compound; space group; case; functional; remark; E_vac − E_CBM [eV]
In2 S1 Te1; -; neutral vacancy on the tellurium sublattice in a sheet, 36-atom simulation cell; LDA; doubtful; 5.19
Ga2 O4 Sn1(120) slab; Ama2; outermost layer half a plane of O, subsurface O and Ga, from the bulk band edges; r²SCAN; -; 3.32
tetradymite-type Sb2Te2Se; R-3m; (01-18) surface, ending in Te over Sb, from the bulk band edges; r2SCAN+rVV10; -; 4.40
CdZn2S2Te; P3m1; (11-20) surface, 6.1 Å film; WC; -; 3.55
barium molybdate(VI); I41/amd; (100)-oriented surface, outermost layer O, subsurface BaMoO2, from the bulk band edges; HSE06; -; 3.01
olivine-type magnesium thioaluminate(100) slab; -; outermost layer Mg, subsurface 2 S, from the bulk band edges; r²SCAN; -; 3.42
Cd2 S1 Se1(10-10) slab; P3m1; outermost layer CdS, subsurface CdSe, from the bulk band edges; r2SCAN+rVV10; -; 4.82
O12 Re1 Tm6(21-34) slab; R-3; outermost layer O12 Re1 Tm6, subsurface O12 Re1 Tm6, from the bulk band edges; r²SCAN; 4f levels left out; 3.70
Se2 Tb1 Tl1(10-14) slab; R-3m; outermost layer Se, subsurface TlTb, from the bulk band edges; HSE06; 4f levels left out; 2.54
Cd1 Pb1 Sn2 Te4(010) slab; C2/m; 4.4 Å thick film; r2SCAN+rVV10; -; 3.73